Q: What does HSE06 + spin-orbit coupling give for hole-type charge carriers in SnCdNa2 (P6_3/mmc)?
A: The highest power factor over relaxation time (300 K) is 6.1 ×10¹⁰ W/(m K² s), the highest power factor over relaxation time (600 K) is 19 ×10¹⁰ W/(m K² s) and the highest power factor over relaxation time (900 K) is 35 ×10¹⁰ W/(m K² s).